First-principles data

RbKVCl<sub>6</sub> in #5 was studied in r²SCAN+U+rVV10 shifted to the HSE06 gap, where its index of refraction at 589 nm along a principal axis tilted 15° from a equals 1.81, its refractive index at 589 nm for light polarized along b equals 1.85 and its refractive index n for 589 nm light polarised at 15° to the c axis equals 1.87.